Compound; Symmetry; System; Method; Remark; Result
B1 magnesium selenide; -; Hf(Mg) defect, 1 of 16 replaced; DFT (PBEsol); doubtful: the moment doesn't fit the electron count, so bands are partly filled on this k-mesh; "net spin magnetisation per cell 1.124 μB; largest single-site spin moment (m_max) 0.611 μB"
Mg3ZnSn2O8; Imm2, No. 44; V(Sn)⁰ defect, 28-atom supercell; r2SCAN meta-GGA; -; "net spin magnetisation per cell 4 μB; largest single-site spin moment (m_max) 0.809 μB"
Ca2GeSiN4; I-4, No. 82; Ga(Si) defect, 1 of 4 replaced; DFT (PBEsol); doubtful: the moment doesn't fit the electron count, so bands are partly filled on this k-mesh; "net spin magnetisation per cell 0.851 μB; largest single-site spin moment (m_max) 0.096 μB"
Ba2In2O5 (barium indium oxide); C2/m, No. 12; K(Ba) defect, K doping level: 25%; r2SCAN meta-GGA; -; "net spin magnetisation per cell 1 μB; largest single-site spin moment (m_max) 0.548 μB"
InAl2As2Sb; P3m1, No. 156; V(Sb)⁰ defect (next to 4 In), 48-atom supercell; r²SCAN+rVV10; doubtful; "net spin magnetisation per cell 0.334 μB; largest single-site spin moment (m_max) 0.029 μB"
beta-divanadium pentoxide; -; Ge(O) defect (site 5 of 5), 1 of 20 replaced; TASK; -; "net spin magnetisation per cell 4 μB; largest single-site spin moment (m_max) 1.229 μB"
Sr3CaIrO6; R-3c, No. 167; S(O) defect, 1 of 24 replaced; r2SCAN meta-GGA; -; "net spin magnetisation per cell 4 μB; largest single-site spin moment (m_max) 0.534 μB"
Al3B3P4As2; Cm, No. 8; V(As)⁰ defect (4-fold site), 48-atom supercell; AM05; -; "net spin magnetisation per cell 0.998 μB; largest single-site spin moment (m_max) 0.242 μB"
MgNiO3; R-3, No. 148; H(i)⁰ defect, 40-atom supercell; DFT-LDA; -; "net spin magnetisation per cell 1 μB; largest single-site spin moment (m_max) 0.708 μB"
ordered In1.5Al0.5Se3; Cm, No. 8; Sn(In) defect (4-fold site), 1 of 12 replaced; DFT-LDA; doubtful; "net spin magnetisation per cell 0.325 μB; largest single-site spin moment (m_max) 0.062 μB"
UPt2Si2; Fmmm, No. 69; Nb(U) defect, 1 of 6 replaced; PBEsol+D3(BJ)-ATM; doubtful: the moment doesn't fit the electron count, so bands are partly filled on this k-mesh; "net spin magnetisation per cell 2.333 μB; largest single-site spin moment (m_max) 1.992 μB"
AsP; -; Ge substituting for As in a sheet, 12.5% Ge; DFT (PBEsol); -; "net spin magnetisation per cell 1 μB; largest single-site spin moment (m_max) 0.189 μB"
RbMg4P2As; P4/mmm, No. 123; V(Mg)⁰ defect, 32-atom supercell; HLE17; -; "net spin magnetisation per cell 2.001 μB; largest single-site spin moment (m_max) 0.373 μB"
Rb3BiF6; R3, No. 146; V(Rb)⁰ defect (site 3 of 3), 30-atom supercell; r²SCAN+rVV10; -; "net spin magnetisation per cell 1 μB; largest single-site spin moment (m_max) 0.182 μB"
PbGe2Br6; -; V(Br)⁰ defect (next to 3 Ge) in a sheet, 27-atom supercell; HISS; doubtful; net spin magnetisation per cell 1 μB
LaAgSeTe; P21/c, No. 14; Co(Ag) defect, Co doping level: 25%; PBEsol+SOC; -; "net spin magnetisation per cell 1.991 μB; largest single-site spin moment (m_max) 1.734 μB; magnitude of the largest atomic orbital magnetic moment 0.204 μB"
ScZn2BiO6; R3; Au substituting for Zn (site 2 of 2), 1 in 8; r2SCAN meta-GGA; -; "net spin magnetisation per cell 1 μB; largest single-site spin moment (m_max) 0.472 μB"
MgZn6S7; R3m, No. 160; As(S) defect (site 7 of 7), 1 of 21 replaced; r2SCAN meta-GGA; -; "net spin magnetisation per cell 1 μB; largest single-site spin moment (m_max) 0.374 μB"
Zn6S2Se3Te; P-4m2, No. 115; V(Zn)⁰ defect (site 3 of 3), 24-atom supercell; DFT-LDA; doubtful; "net spin magnetisation per cell 0.464 μB; largest single-site spin moment (m_max) 0.096 μB"
Ag2SbBS4; Pmn21, No. 31; B(S)⁰ defect (site 1 of 3), 32-atom supercell; r2SCAN meta-GGA; -; "net spin magnetisation per cell 1 μB; largest single-site spin moment (m_max) 0.145 μB"
BiSeI; Pnma; Te substituting for I, 1 in 8; DFT-LDA; -; "net spin magnetisation per cell 1 μB; largest single-site spin moment (m_max) 0.745 μB"
CuRhSnSe4; Imma, No. 74; Ti(Rh) defect, 1 of 4 replaced; TPSSh; doubtful; "net spin magnetisation per cell 0.500 μB; largest single-site spin moment (m_max) 0.430 μB"
InGaZnO4 (indium gallium zinc oxide); R3m, No. 160; Au(Zn) defect, 1 of 4 replaced; r²SCAN+rVV10; -; "net spin magnetisation per cell 1 μB; largest single-site spin moment (m_max) 0.477 μB"
Fr2Na3Br5; C2/m, No. 12; O(i)⁰ defect, 30-atom supercell; LAK; -; net spin magnetisation per cell 2 μB